{"compound": "tetragonal AlHfInTi", "space_group": "P4mm", "method": "DFT-HSE06", "calculated band gap [eV]": 0.00}
{"compound": "monoclinic InPd2Sr2", "space_group": "C2/c", "method": "DFT-r2SCAN", "permittivity at 633 nm (ε1)": -7.1, "permittivity at 633 nm (ε2)": 13}
{"compound": "triclinic O3S3SbScZn2", "space_group": "P1", "method": "DFT-PBEsol", "mean electron mass [electron masses]": 1.28}
{"compound": "cubic yttrium oxide", "space_group": "Ia-3", "system": "oxygen interstitial complexed with germanium on the yttrium site (O_i–Ge_Y)", "method": "DFT-HSE06", "remark": "the host may rearrange around Ge_Y–O_i(+3)", "net spin moment (charge +3) [μB]": 0}